Calculated properties

## amorphous arsenic-selenium (51 at.% As and 49 at.% Se)
a learned potential results
specific mass: 4.287 g/cm³
number density n: 33.569 atoms/nm³
MCN: 2.518

## AlAsGa₅N₅ [#156]
r²SCAN+rVV10 results
volumetric mass density: 5.622 g/cm³
mean distance to the closest neighbouring atom: 1.974 angstrom
lattice parameter a: 3.283 angstrom
length of lattice vector c: 16.48 angstrom
mean distance between the Al site and its first-shell neighbors: 1.869 angstrom

## Ba₈GaIn₂ [#2]
PBEsol results
volumetric mass density: 5.09 g/cm³
energy relative to competing phases: 20 meV atom⁻¹
density of states at the Fermi level: 0.76 per eV per atom

## amorphous germanium-antimony-tellurium-sulfur (33 at.% Ge, 26 at.% Sb, 30 at.% Te and 11 at.% S)
r²SCAN+rVV10 results
remark: a learned potential made the glass
gravimetric density: 5.413 g/cm³
elastic modulus: 30.793 GPa
average coordination number Z: 2.990
mean bond distance: 2.675 angstrom
E_form: 0.028 eV per atom

## Ca2Ni4Ga3Ge [P-4m2]
r2SCAN results
volumetric mass density: 6.06 g/cm³

## Ba₃ClGaTe₄ [#140]
r²SCAN+rVV10 results
volumetric mass density: 5.45 g/cm³
energy relative to competing phases: 32 meV atom⁻¹
E_coh: 4.11 eV per atom

## CaMo₄Na₃O₁₆Tb [#2]
r2SCAN results
volumetric mass density: 4.02 g/cm³
energy relative to competing phases: 6 meV atom⁻¹

## Ca₄MoO₃₂V₈Zr₃ [#121], non-spin-polarized
r2SCAN results
volumetric mass density: 4.03 g/cm³
E_coh: 6.24 eV per atom